Calculations on rhombohedral IrRh in R-3m with DFT (PBEsol) yield a unit cell volume (hexagonal axes) of 82.71 Å³ and a number of formula units Z of 3.

With DFT (PBEsol), we obtain for Pd3Cu2Sb in P2/m a unit cell volume of 87.03 Å³, a number of formula units Z of 1 and a volume per atom of 14.51 Å³.

With MACE-MPA-0 (machine-learned potential), we obtain for rhombohedral BaVO3 in R-3m a unit cell volume (hexagonal axes, Z = 3) of 193.1 Å³.

With SevenNet-l3i5 (machine-learned potential), we obtain for SrZnO2 in P4/mmm a unit cell volume (4 atoms) of 56.73 Å³.